Simulation summary

Formula	Symmetry	Functional	Remark	Result
Zr2FeIr	P4/mmm, No. 123	MN15-L	other calculations of this phase find no net moment	total magnetic moment 0.85 μB/formula unit
Fe3CoPt4	P4/mmm, No. 123	r2SCAN meta-GGA	another spin order may be lower	total magnetic moment per formula unit 13.09 μB